Q: What does DFT (r2SCAN) give for monoclinic Ca<sub>2</sub>Pt<sub>2</sub>Al<sub>3</sub>Sn [Cm, monoclinic]?
A: The absorption cross section per particle volume (C<sub>abs</sub>/V) for a small sphere immersed in water, 400 to 700 nm is 18 μm²/μm³ and the absorption cross section per particle volume (C<sub>abs</sub>/V) for a small sphere immersed in water, 700 to 1350 nm is 7.3 μm²/μm³.

Task: estimate the DFT (r2SCAN) result for the Zr 3d core level of HfZrO4 [P-1] (reference: zirconium, in space group 194).
Answer: binding energy E<sub>B</sub> (E<sub>VBM</sub> = 0) 179.66 eV, shift in binding energy 0.86 eV, initial-state shift -1.27 eV and final-state contribution to the CLS 2.14 eV

Q: What does DFT (r2SCAN) give for YPtGa2Al4 [P4/mmm]?
A: The average interband ε₂ between 800 and 2500 nm is 34.

Task: estimate the DFT (r2SCAN) result for monoclinic Zr<sub>2</sub>V<sub>4</sub>Si<sub>3</sub>C<sub>3</sub> [C2/c, monoclinic].
Answer: average net Bader charge per Zr atom 1.64 e, average net Bader charge per V atom 1.22 e, average net Bader charge per Si atom -0.90 e and average net Bader charge per C atom -1.82 e